First-principles data

Formula	Symmetry	Case	Method	Complexity factor with 10²⁰ electrons per cm³ at 300 K	Ratio of the best axis's peak power factor with electrons at 300 K to the worst axis's at that doping	Complexity factor with 10²⁰ holes per cm³ at 300 K	Ratio of the best axis's peak power factor with holes at 300 K to the worst axis's at that doping
Ba2ZnSb2	Ibam	temperature: 300, doping: 20	DFT (r2SCAN)	1.8	2.2	1.9	2.6